Calculated properties

Q: What does GGA-PBEsol give for Fr6H2BrCl3 (Cm) (-3% biaxial strain in the (100) plane)?
A: The min. optical phonon freq. at Γ (imag. as negative) is 21.05 cm-1, the mean high-frequency relative permittivity is 2.960 and the static refractive index n(0) averaged over directions is 1.720.

Q: What does r2SCAN meta-GGA give for intermetallic NiCu (No. 59)?
A: The Ni-site Vzz is -2.27 ×10²¹ V/m², the ηQ(Ni) is 0.19, the modulus of the nickel nuclear quadrupole coupling e²Qq/h is 8.90 MHz, the highest NQR transition frequency for Ni is 4.48 MHz, the Cu-site Vzz is -0.41 ×10²¹ V/m² and the ηQ(Cu) is 0.16.

Task: estimate the r2SCAN meta-GGA result for Ba3Sr3As2PBr3 (No. 8) (+3.6% biaxial strain in the (010) plane).
Answer: a-axis length 8.319 Å, b-axis lattice constant 13.62 Å, unit-cell edge length c 8.400 Å, density 4.050 g cm⁻³, mean nearest-neighbor separation 3.189 Å and shortest Ba nearest-neighbour distance 3.170 Å

Q: What does HSE06 + SOC give for costibite (CoSbS)?
A: The thermoelectric power of the undoped crystal at room temperature is 332 uV/K, the thermoelectric power of the undoped crystal at 600 K is 188 uV/K and the thermoelectric power of the undoped crystal at 900 K is 124 uV/K.

Q: What does PBEsol+D3 give for CsAuTeSe2 (No. 15)?
A: The calculated E_gap is 0.2 eV.

Task: estimate the r2SCAN meta-GGA result for Ag2Au3Sb (silver gold antimonide) (No. 65).
Answer: formation energy from the elements 0.0 eV per atom

Q: What does HSE06 + SOC give for Ag2HgGeTe2S2 (C2)?
A: The relaxation-time-normalized electrical conductivity of the undoped crystal at 600 K is 0.0021 ×10¹⁸ per Ω m s and the relaxation-time-normalized electrical conductivity of the undoped crystal at 900 K is 0.049 ×10¹⁸ per Ω m s.

Q: What does r2SCAN + SOC give for Pd5Pt3 (I-4m2)?
A: The spin part of the magnetisation is 0.32 T.

Task: estimate the HSE06 hybrid DFT result for As on Si's site next to B on Si's site in α-quartz SiO2 (P3221).
Answer: metastable charge-state transition level (0/-) referenced to the VBM 5.47 eV and metastable charge-state transition level (0/-) under the CBM 2.31 eV

Q: What does r2SCAN with HSE06 band edges give for a native O interstitial (O_{i}) in Li8Nb2O9 (lithium niobium oxide) (No. 2)?
A: The charge-state transition level (-/2-) referenced to the VBM is 2.47 eV and the charge-state transition level (-/2-) under the CBM is 2.47 eV.

Task: estimate the HSE06 hybrid DFT result for FeSb(PO4)2 (No. 11).
Answer: calculated direct band gap 2.94 eV and calculated Eg (with SOC) 2.91 eV

Task: estimate the r2SCAN meta-GGA result for intermetallic W3Al (No. 223).
Answer: shear modulus of elasticity 155 GPa, modulus of elasticity in tension 390 GPa, Poisson coefficient 0.26, density 15.6 g cm⁻³, bulk modulus B 268 GPa and elastic anisotropy (universal index) 0.28